Computed values

Task: estimate the r2SCAN+rVV10 result for Ba₂NaO in Cmme, #67.
Answer: mass density 2.93 g cm⁻³, energy above the lowest-energy combination of other phases -7 meV per atom, atomisation energy per atom 3.54 eV per atom and density of states at the Fermi level 0.49 per eV per atom

Q: What does a learned potential give for amorphous Al53Sr30Si17 oxide?
A: The ρ is 3.299 g cm⁻³, the number density is 70.808 atoms/nm³ and the mean cationic coordination number is 4.965.

Task: estimate the r2SCAN+U result for La2FeCrO6 in P21/c.
Answer: mass density 6.66 g cm⁻³ and energy above the lowest-energy combination of other phases 4 meV per atom

Q: What does r2SCAN+rVV10 give for MgPo in F-43m?
A: The mass density is 5.33 g cm⁻³, the energy above the lowest-energy combination of other phases is -367 meV per atom and the atomisation energy per atom is 2.86 eV per atom.
As measured, MgPo (NiAs type, P63/mmc) has a density of 6.7 g/cm³ (calculated from lattice parameters).

Q: What does a learned potential give for amorphous Si49Al45Ti6 oxynitride with 36% N?
A: The ρ is 2.849 g cm⁻³, the number density is 83.003 atoms/nm³ and the mean cationic coordination number is 4.173.

Q: What does r2SCAN+U give for In₂Mn₃O₈ in C2/m, #12?
A: The mass density is 5.85 g cm⁻³.

Q: What does r2SCAN+U give for CuCoB2O5 in P21/c?
A: The mass density is 4.15 g cm⁻³ and the energy above the lowest-energy combination of other phases is 67 meV per atom.

Task: estimate the r2SCAN meta-GGA result for GdY7Si8O28 in P1.
Answer: mass density 4.28 g cm⁻³, energy above the lowest-energy combination of other phases 5 meV per atom and atomisation energy per atom 6.90 eV per atom

Q: What does r2SCAN meta-GGA give for SmSbTe in P4/nmm?
A: The mass density is 7.53 g cm⁻³, the energy above the lowest-energy combination of other phases is -92 meV per atom and the density of states at the Fermi level is 0.18 per eV per atom.

Task: estimate the r2SCAN meta-GGA result for BaAg2GeS4 in I-42m.
Answer: mass density 4.85 g cm⁻³
Experiment gives it a density of 4.93 g/cm³ (tetragonal, calculated from X-ray cell).

Q: What does DFT (PBEsol) give for RbCrSe2 in C2/c?
A: The mass density is 4.309 g cm⁻³, the average distance from each atom to its closest neighbor is 2.614 Å, the a-axis lattice constant is 7.241 Å, the length of lattice vector b is 12.06 Å, the unit-cell parameter c is 5.655 Å and the lattice parameter β (conventional cell) is 112.8 °.

Task: estimate the r2SCAN meta-GGA result for N₉Nb₈O₇ in P1, #1.
Answer: mass density 6.30 g cm⁻³, energy above the lowest-energy combination of other phases 74 meV per atom and atomisation energy per atom 6.54 eV per atom